{"compound": "beta-silver gallate", "method": "AMSET (on r2SCAN's bands)", "electron mobility (μe) in the PD [cm²/Vs]": 120.6, "photodiode hole mobility μh [cm²/Vs]": 0.7}
{"compound": "Ra2Mg(BO3)2", "space_group": "R-3m", "method": "AMSET (on r2SCAN's bands)", "electron mobility (μe) in the PD [cm²/Vs]": 36.9, "photodiode hole mobility μh [cm²/Vs]": 1.5}